Simulation summary

black phosphorus (P) by DFT-LDA => cell volume V (8 atoms) 141.2 Å³
Ta$_2$MoAu [Fm$\bar{3}$m] by MACE-MPA-0 (machine-learned potential) => unit cell volume 272.7 Å³, number of atoms in the cell 16
TiSiO$_4$ [I4$_1$md] by rigid-ion Morse (force field) => unit cell volume (Z = 4) 226.2 Å³, volume per atom 9.426 Å³
Mg$_2$Co$_3$Ga [P6$_3$/mmc] by r²SCAN => cell volume V (Z = 2) 166.4 Å³
Al2Au2Tb [P4/nmm] by r²SCAN => unit cell volume 194.7 Å³, number of atoms in the cell 10
alpha-MnAs by GGA-PBE => unit cell volume (4 atoms) 63.80 Å³
rhombohedral Cr$_2$Se$_3$ [R$\bar{3}$] by SevenNet-l3i5 (machine-learned potential) => unit cell volume (hexagonal axes) 616.8 Å³, number of formula units Z 6, volume per atom 20.56 Å³
SrZn$_4$Ge$_3$ [P4/mmm] by r2SCAN+D3(BJ) => unit cell volume (8 atoms) 150.7 Å³
MnZnPI [P3m1] by PET-OMat-S (machine-learned potential) (remark: not the ground state) => unit-cell volume 90.49 Å³, number of atoms in the cell 4
BaZrF$_6$ [Fm$\bar{3}$m] by PET-OMAD-S (machine-learned potential) => cell volume (Z = 4) 774.8 Å³
CsBa2F5 [I4/mmm] by r2SCAN+rVV10+SOC => cell volume (16 atoms) 336.8 Å³
BaLaPd$_2$O$_4$ [P4/mmm] by r²SCAN => unit cell volume 121.6 Å³, number of atoms in the cell 8, volume per atom 15.20 Å³
ZrSnTi$_2$Te$_8$ [C2/m] by rVV10 => conventional cell volume 738.8 Å³, number of formula units Z 2, volume per atom 30.78 Å³
Cs$_2$AgPtCl$_5$ [P4/mmm] by r²SCAN => volume of the conventional unit cell 271.2 Å³, number of formula units Z 1
Ba$_4$Zn$_6$TlCdSn$_8$ [I$\bar{4}$2m] by HSE => cell volume 1085 Å³, number of atoms in the cell 40
GeSnO$_4$ [Pmmm] by MACE-MPA-0 (machine-learned potential) => unit-cell volume 134.8 Å³, number of formula units Z 2
Sc$_3$TaO$_7$ [Cmcm] by r²SCAN => unit cell volume 503.8 Å³, number of formula units Z 4
wurtzite CdS [P63mc] by r²SCAN => unit cell volume (Z = 2) 101.6 Å³, volume per atom 25.40 Å³
PtSi [I4/mcm] by r²SCAN => volume of the unit cell 313.8 Å³, number of atoms in the cell 16
VSb [P6/mmm] by r²SCAN => cell volume V (6 atoms) 116.3 Å³
AlPN2 [P-6m2] by DFT-LDA => unit cell volume 47.66 Å³, number of atoms in the cell 4
Sn$_2$SiGe$_3$ [Imm2] by GGA-PBEsol => cell volume 312.2 Å³, number of atoms in the cell 12
RuV$_2$O$_6$ [P2$_1$] by r2SCAN+U => volume of the conventional unit cell (Z = 2) 182.2 Å³, volume per atom 10.12 Å³
Mg$_{25}$SnSe$_{27}$ [Imm2] by r2SCAN+rVV10 => unit cell volume (Z = 2) 2202 Å³, volume per atom 20.77 Å³
EuGa$_2$Se$_4$ [Fddd] by r²SCAN => conventional cell volume (224 atoms) 5940 Å³
SbPO$_4$ [P2$_1$/m] by HSE => cell volume V (Z = 2) 175.6 Å³
Ti3Mo5 [P4/mmm] by PET-OMAD-S (machine-learned potential) => volume of the unit cell (Z = 1) 122.7 Å³
Li$_3$LaSb$_2$ [P$\bar{3}$m1] by optB88-vdW => volume of the conventional unit cell 139.8 Å³, number of atoms in the cell 6
In$_2$BiAs [I$\bar{4}$2d] by r2SCAN+rVV10 => unit cell volume 521.4 Å³, number of formula units Z 4
TaYSe4 [C2/c] by r²SCAN => volume of the conventional unit cell (Z = 4) 599.4 Å³
Tl3SbS4 [P-1] by r²SCAN => conventional cell volume (Z = 2) 464.6 Å³
CaI$_2$ [Pnma] by r2SCAN+rVV10+SOC => conventional cell volume (12 atoms) 486.2 Å³